First-principles data

Within DFT (r2SCAN), rock salt gallium monotelluride (uniaxial strain ε = +1.5% along [001]) is found to have a density of states within about 0.2 eV of the Fermi level of 0.403 states/eV per atom, a mean Fermi velocity of 11.08 10⁵ m/s, an energy relative to the unstrained cell of 0.770 meV/atom and a uniaxial stress, positive in tension of 0.962 GPa.
Within DFT (r2SCAN), HfTaFe2 in P4/mmm is found to have a permittivity at 633 nm (ε1) of 6.8 and a permittivity at 633 nm (ε2) of 25.
GdCoTeO6 in P-31c was studied in r²SCAN+U, where its Curie Weiss temperature equals -0.29 K.
Within DFT (r2SCAN), Cu2Au3Zn2 in C2/m is found to have an elastic constant (C46) of -7.9 GPa.